First-principles data

DFT-r2SCAN predicts that Mg2Rh2As in P4/mbm, no. 127 has a (ρλ)_max (worst transport axis) of 15.7 ×10⁻¹⁶ Ω m².
DFT-r2SCAN predicts that MoRhPt6 in C2/m, no. 12 has a (ρλ)_max (worst transport axis) of 15.5 ×10⁻¹⁶ Ω m².
DFT-r2SCAN predicts that U3Ni4Si4 in Immm has a (ρλ)_max (worst transport axis) of 49.0 ×10⁻¹⁶ Ω m².
DFT-r2SCAN gives SrLaNi2 in Amm2, no. 38 a (ρλ)_max (worst transport axis) of 29.3 ×10⁻¹⁶ Ω m².
DFT-r2SCAN predicts that Y2Ru2B2C in C2/m, no. 12 has a (ρλ)_max (worst transport axis) of 60.2 ×10⁻¹⁶ Ω m².
DFT-r2SCAN gives YGe in I4_1/amd, no. 141 a (ρλ)_max (worst transport axis) of 31.9 ×10⁻¹⁶ Ω m² and a spin polarisation of the current of 13 %.
r²SCAN+U gives CoRhTeO6 in P-31c a (ρλ)_max (worst transport axis) of 66.3 ×10⁻¹⁶ Ω m² and a spin polarisation of the current of -100 %.
DFT-r2SCAN predicts that BaMg5Al2 in Immm, no. 71 has a (ρλ)_max (worst transport axis) of 20.9 ×10⁻¹⁶ Ω m².
DFT-r2SCAN gives Fe2IrCu in Cmmm, no. 65 a (ρλ)_max (worst transport axis) of 33.9 ×10⁻¹⁶ Ω m².
DFT-r2SCAN predicts that Hf3Ti2Al3 in P63/mcm has a (ρλ)_max (worst transport axis) of 24.3 ×10⁻¹⁶ Ω m².
DFT-r2SCAN predicts that MgAg4Sb2 in R-3m, no. 166 has a (ρλ)_max (worst transport axis) of 34.6 ×10⁻¹⁶ Ω m².
DFT-r2SCAN predicts that SrPtAs2 in Cmcm, no. 63 has a (ρλ)_max (worst transport axis) of 45.3 ×10⁻¹⁶ Ω m².